Calculated properties

Formula  Space group  Case  Method  Surface LUMO depth below the bulk conduction band minimum [eV]  Directionally averaged tensile surface stress [N/m]
La<sub>6</sub>WO<sub>12</sub> (11-20) surface  R-3, #148  terminated by La over O  r²SCAN  0.54  1.4
OsSbS  P21/c  (100) surface, ending in Sb over Os  r²SCAN  1.23  1.2